DFT results

- Ba2NF [R-3m]: DFT-r2SCAN total magnetic moment 0.00 μB per formula unit
- SeTh₂ [P6₃/mmc]: DFT-PBE magnetic moment 0.00 μB per formula unit
- kagome Fe₃Sn₂ [R-3m]: DFT-r2SCAN total magnetic moment 7.33 μB per formula unit
- tetragonal CuZr₂: DFT-r2SCAN total magnetic moment per formula unit 0.00 μB
- Au₂HgS₄Sn [C2/m]: DFT-r2SCAN magnetic moment 0.00 μB/formula unit
- BaSrFe4O8 [P-31m]: DFT-r2SCAN total spin moment 0.00 μB/formula unit
- Fe5Sn [Cmmm]: TM magnetic moment 12.41 μB per formula unit
- N₄SrTa₂ [Pnma]: r2SCAN+rVV10 total magnetic moment per formula unit 0.00 μB
- FeN₂Sm [P4/mmm]: DFT-r2SCAN (remark: 4f moments left out) magnetic moment 0.00 μB per formula unit
- B₃HO₅ [P2₁/c]: DFT-r2SCAN magnetic moment 0.00 μB per formula unit
- F₆LiRbRu [P312]: DFT-PBEsol net moment per formula unit 2.00 μB
- TlDyCl4 [C2/c]: r2SCAN+rVV10 (remark: 4f moments left out) net moment 0.00 μB/formula unit
- Bi₃CsO₅ [R3m]: DFT-r2SCAN magnetic moment per formula unit 0.00 μB
- BaLaO₈RuSr₂Zn [Amm2]: DFT-PBEsol (remark: another spin order may be lower) total magnetic moment 3.00 μB per formula unit
- Al₄Co₂Cu [C2/m]: DFT-r2SCAN (remark: another spin order may be lower) magnetic moment 2.25 μB per formula unit
- Ca2CuIn [I4/mcm]: DFT-r2SCAN magnetic moment 0.00 μB/formula unit
- BeO [P42/mnm]: r2SCAN+rVV10 net moment per formula unit 0.00 μB
- NaYMgSe3 [R3m]: r2SCAN+rVV10 magnetic moment per formula unit 0.00 μB
- RbGaSe3 [R-3]: r2SCAN+rVV10 magnetic moment 0.00 μB/formula unit
- CGe₃Lu₅ [P6₃/mcm]: DFT-r2SCAN net magnetic moment 0.00 μB/formula unit
- BiI₂Sb [C2/m]: r2SCAN+D4 magnetic moment per formula unit 0.00 μB
- Br₂HLu₂ [R-3m]: r2SCAN+rVV10 total magnetic moment per formula unit 0.71 μB
- Bi₄O₁₁Ta₂ [P-1]: DFT-r2SCAN total magnetic moment per formula unit 0.00 μB
- MgTi [P4/nmm]: DFT-r2SCAN total spin moment 0.00 μB/formula unit
- CaNi [R-3m]: DFT-r2SCAN (remark: the magnetic order is undecided) total spin moment per formula unit 0.1 μB
- Fe₂MnSi₃ [Cmmm]: MS-B86bl net moment per formula unit 4.64 μB
- CoF₆FrV [C2/m]: r2SCAN+U total magnetic moment 1.00 μB/formula unit
- Al7CrO10(OH)4 [P1]: r2SCAN+U magnetic moment 0.00 μB/formula unit
- D019 Ni₃Zr [P6₃/mmc]: DFT-r2SCAN net moment 0.00 μB/formula unit
- Cu₂F₆KMo [P312]: r2SCAN+U total magnetic moment per formula unit 0.00 Bohr magnetons
- cubic CsF₃Mn [Pm-3m]: r2SCAN+U magnetic moment 0.00 μB/formula unit
- Cu₂F₇Tl₃ [I4/mmm]: r2SCAN+U net magnetic moment 0.00 μB/formula unit